DFT results

We ran HSE06 on YScCTe (space group P6₃mc) and found that its unit-cell volume is 161.3 Å³ and its number of atoms in the cell is 8.

When Ba₃SnP₃ (space group P2₁/c) is calculated with r2SCAN+rVV10, the cell volume V is 880.6 Å³, the number of formula units Z is 4 and the volume per atom is 31.45 Å³.

When Li₂GeAs (space group R3̄m) is calculated with r2SCAN, the conventional cell volume (hexagonal axes, 24 atoms) is 446.6 Å³ and the volume per atom is 18.61 Å³.

We ran HSE06 on TiRh₃In₂ (space group P4/mmm) and found that its cell volume V is 95.03 Å³, its number of atoms in the cell is 6 and its volume per atom is 15.84 Å³.

When α-TiAu is calculated with SCAN, the cell volume is 66.01 Å³ and the number of atoms in the cell is 4.

We ran PBE on HfSiC₂ (space group Pm) and found that its unit cell volume (20 atoms) is 248.8 Å³.

When TiV₂S₄Se₂ (space group P3̄m1) is calculated with LDA (remark: doubtful), the unit-cell volume is 153.8 Å³, the number of formula units Z is 1 and the volume per atom is 17.09 Å³.

We ran PBEsol on AgAuSn (space group F4̄3m) and found that its unit cell volume is 261.9 Å³, its number of atoms in the cell is 12 and its volume per atom is 21.82 Å³.